Computed values

Ba₆SbP₃ in No. 11, absolute temperature 600 K by r2SCAN+rVV10 -> κ_ph 0.64 W/m·K, κ_lat without phonon-isotope scattering 0.64 W/m·K, phonon thermal conductivity for a grain size of 100 nm 0.57 W/m·K, lattice thermal diffusivity α_L 0.62 mm²/s, isochoric heat capacity per unit volume 1.03 MJ/(m³ K), heat-capacity-weighted relative anharmonic linewidth (% of phonon frequency) 6.3
WZrBaO₆ in No. 163, absolute temperature 300 K by DFT-r2SCAN -> lattice thermal conductivity along the a axis 2.6 W/m·K, κ_ph ∥ b 2.6 W/m·K, κ_L along c 1.6 W/m·K
hexagonal WC in P-6m2, at 600 K by DFT-r2SCAN (remark: metallic, and in good metals electrons carry most of the heat; by r2SCAN, their part is 57 W/(m K) at 300 K; the lattice part leaves out scattering by electrons, so may be too high) -> lattice thermal conductivity along the a axis 210 W/m·K, κ_ph ∥ b 210 W/m·K, κ_L along c 240 W/m·K
Cr₃Ca₃N₅ in No. 2, absolute temperature 300 K by DFT-r2SCAN -> lattice thermal conductivity along the a axis 3.3 W/m·K, κ_ph ∥ b 2.9 W/m·K, κ_L along c 3.2 W/m·K
AlGaTeO₆ in No. 102, absolute temperature 600 K by DFT-r2SCAN -> lattice thermal conductivity along the a axis 10 W/m·K, κ_ph ∥ b 10 W/m·K, κ_L along c 11 W/m·K
MoMgO₄ in No. 63, absolute temperature 600 K by DFT-r2SCAN -> κ_ph 3.9 W/m·K, κ_lat without phonon-isotope scattering 4.0 W/m·K, phonon thermal conductivity for a grain size of 100 nm 3.3 W/m·K, lattice thermal diffusivity α_L 1.4 mm²/s, isochoric heat capacity per unit volume 2.86 MJ/(m³ K), heat-capacity-weighted relative anharmonic linewidth (% of phonon frequency) 3.9
GaAgGeS₄ in No. 82, absolute temperature 600 K by DFT-r2SCAN -> κ_ph 1.2 W/m·K, κ_lat without phonon-isotope scattering 1.2 W/m·K, phonon thermal conductivity for a grain size of 100 nm 0.92 W/m·K, lattice thermal diffusivity α_L 0.69 mm²/s, isochoric heat capacity per unit volume 1.77 MJ/(m³ K), heat-capacity-weighted relative anharmonic linewidth (% of phonon frequency) 4.8
CoSiF₆ in No. 148, absolute temperature 600 K by r2SCAN+U -> lattice thermal conductivity along the a axis 2.7 W/m·K, κ_ph ∥ b 2.7 W/m·K, κ_L along c 3.5 W/m·K
HfMn₂Te₄ in No. 12, absolute temperature 600 K by r2SCAN+rVV10 -> lattice thermal conductivity along the a axis 0.66 W/m·K, κ_ph ∥ b 1.0 W/m·K, κ_L along c 0.60 W/m·K
Ga₂MgTe₄ in No. 166, absolute temperature 600 K by r2SCAN+rVV10 -> κ_ph 1.9 W/m·K, κ_lat without phonon-isotope scattering 2.0 W/m·K, phonon thermal conductivity for a grain size of 100 nm 1.5 W/m·K, lattice thermal diffusivity α_L 1.5 mm²/s, isochoric heat capacity per unit volume 1.33 MJ/(m³ K), heat-capacity-weighted relative anharmonic linewidth (% of phonon frequency) 3.9
V₂Cu₂O₇ in No. 2, absolute temperature 600 K by DFT-r2SCAN -> κ_ph 1.8 W/m·K, κ_lat without phonon-isotope scattering 1.8 W/m·K, phonon thermal conductivity for a grain size of 100 nm 1.6 W/m·K, lattice thermal diffusivity α_L 0.58 mm²/s, isochoric heat capacity per unit volume 3.10 MJ/(m³ K), heat-capacity-weighted relative anharmonic linewidth (% of phonon frequency) 7.0
ZrGeTe₄ in No. 36, absolute temperature 600 K by r2SCAN+rVV10 -> lattice thermal conductivity along the a axis 3.6 W/m·K, κ_ph ∥ b 0.52 W/m·K, κ_L along c 1.3 W/m·K
HoCsSiS₄ in No. 19, absolute temperature 600 K by r2SCAN+rVV10 -> κ_ph 0.58 W/m·K, κ_lat without phonon-isotope scattering 0.58 W/m·K, phonon thermal conductivity for a grain size of 100 nm 0.53 W/m·K, lattice thermal diffusivity α_L 0.38 mm²/s, isochoric heat capacity per unit volume 1.53 MJ/(m³ K), heat-capacity-weighted relative anharmonic linewidth (% of phonon frequency) 4.8
Cr₈Fe₃MgO₁₆ in No. 115, absolute temperature 600 K by r2SCAN+U -> lattice thermal conductivity along the a axis 8.5 W/m·K, κ_ph ∥ b 8.5 W/m·K, κ_L along c 8.2 W/m·K
Sr₄LaO₁₀B₃ in No. 8, absolute temperature 300 K by DFT-r2SCAN -> κ_ph 1.3 W/m·K, κ_lat without phonon-isotope scattering 1.3 W/m·K, phonon thermal conductivity for a grain size of 100 nm 1.2 W/m·K, lattice thermal diffusivity α_L 0.64 mm²/s, isochoric heat capacity per unit volume 2.03 MJ/(m³ K)
BiAgSr₃O₆ in No. 167, absolute temperature 300 K by DFT-r2SCAN -> κ_ph 1.6 W/m·K, κ_lat without phonon-isotope scattering 1.6 W/m·K, phonon thermal conductivity for a grain size of 100 nm 1.4 W/m·K, lattice thermal diffusivity α_L 0.70 mm²/s, isochoric heat capacity per unit volume 2.31 MJ/(m³ K), heat-capacity-weighted relative anharmonic linewidth (% of phonon frequency) 5.1